Crystal  Case  Theory  Spin polarization ratio near the Fermi energy [%]  Largest single-site spin moment (m_max) [Bohr magnetons]
half-Heusler CoNbSb  lattice fixed to that of CoZnSb  HISS  98.53  0.855